{"compound": "tungsten molybdenum nitride WMoN2", "space_group": "P-3m1, #164", "method": "PET-OMat-S (machine-learned potential)", "unit cell volume [Å³]": 40.51, "number of formula units Z": 1, "volume per atom [Å³]": 10.13}
{"compound": "calcium copper carbide CaCuC2", "space_group": "Amm2, #38", "method": "DFT-HSE06", "unit cell volume (8 atoms) [Å³]": 106.7}
{"compound": "MgNiBN", "space_group": "P4/nmm, #129", "method": "DFT-PBE", "unit cell volume [Å³]": 81.52, "number of atoms in the cell": 8}
{"compound": "Al4N2PAs", "space_group": "P3m1, #156", "method": "DFT-r2SCAN", "unit cell volume [Å³]": 123.7, "number of formula units Z": 1}
{"compound": "palladium silver antimonide Pd2AgSb", "space_group": "P4/mmm, #123", "method": "DFT-r2SCAN", "unit cell volume [Å³]": 69.04, "number of formula units Z": 1, "volume per atom [Å³]": 17.26}
{"compound": "scandium yttrium aluminum oxide Sc2YAlO6", "space_group": "R3, #146", "method": "DFT-PBE", "unit cell volume (hexagonal axes) [Å³]": 353.1, "number of formula units Z": 3}
{"compound": "wurtzite InN", "space_group": "P63mc, #186", "method": "DFT-r2SCAN", "unit cell volume [Å³]": 62.55, "number of atoms in the cell": 4, "volume per atom [Å³]": 15.64}
{"compound": "Y-Pd-Sn compound Y3Pd12Sn", "space_group": "P4/mmm, #123", "method": "DFT-r2SCAN", "unit cell volume (Z = 1) [Å³]": 270.2}
{"compound": "manganese platinum telluride MnPtTe2", "space_group": "P-3m1, #164", "method": "MACE-MPA-0 (machine-learned potential)", "unit cell volume [Å³]": 91.52, "number of formula units Z": 1}
{"compound": "sodium neptunium selenide Na4NpSe5", "space_group": "I4/m, #87", "method": "r2SCAN+rVV10", "unit cell volume (Z = 2) [Å³]": 493.0, "volume per atom [Å³]": 24.65}
{"compound": "La-Rh-Al compound LaRhAl2", "space_group": "Cmcm, #63", "method": "r2SCAN+SOC", "unit cell volume [Å³]": 331.0, "number of formula units Z": 4}
{"compound": "o-Fe7C3", "space_group": "Pnma, #62", "method": "DFT-HSE06", "remark": "it relaxed far from the starting structure", "unit cell volume [Å³]": 399.6, "number of atoms in the cell": 40}
{"compound": "Ca-Au compound Ca7Au3", "space_group": "P63mc, #186", "method": "DFT-r2SCAN", "unit cell volume [Å³]": 623.8, "number of formula units Z": 2}
{"compound": "Na-Bi compound NaBi", "space_group": "P4/mmm, #123", "method": "DFT-r2SCAN", "unit cell volume (2 atoms) [Å³]": 56.50, "volume per atom [Å³]": 28.25}
{"compound": "barium strontium arsenide Ba2SrAs2", "space_group": "P-3m1, #164", "method": "DFT-r2SCAN", "unit cell volume [Å³]": 183.0, "number of formula units Z": 1, "volume per atom [Å³]": 36.60}
{"compound": "Li4TiS3O", "space_group": "Cmc21, #36", "method": "DFT-PBE", "unit cell volume (36 atoms) [Å³]": 606.1}
{"compound": "Cs3Bi2NbV2O12", "space_group": "C2/c, #15", "method": "DFT-r2SCAN", "unit cell volume [Å³]": 1476, "number of formula units Z": 4}
{"compound": "RaAgSF", "space_group": "P4/nmm", "method": "DFT-HSE06", "unit cell volume (Z = 2) [Å³]": 180.0, "volume per atom [Å³]": 22.50}
{"compound": "MoPtNi2", "space_group": "I-4m2", "method": "MACE-MPA-0 (machine-learned potential)", "unit cell volume (Z = 2) [Å³]": 105.4}
{"compound": "Li-Rh-Pd-Bi compound LiRhPd2Bi2", "space_group": "P-3m1, #164", "method": "DFT-PBE", "unit cell volume (Z = 1) [Å³]": 113.3}
{"compound": "NbNiAl2", "space_group": "P4/mmm", "method": "DFT-PBEsol", "unit cell volume [Å³]": 56.01, "number of atoms in the cell": 4, "volume per atom [Å³]": 14.00}
{"compound": "Al3B2P4O16(PO4)", "space_group": "I-4", "method": "DFT-r2SCAN", "unit cell volume [Å³]": 767.4, "number of formula units Z": 2, "volume per atom [Å³]": 12.79}
{"compound": "La5Cu3GaSi4BrF", "space_group": "R3m", "method": "r2SCAN+rVV10", "unit cell volume (hexagonal axes) [Å³]": 1002, "number of atoms in the cell": 45}
{"compound": "Na-Ag-Tl compound Na2AgTl", "space_group": "Cmcm, #63", "method": "DFT-r2SCAN", "unit cell volume (16 atoms) [Å³]": 410.1}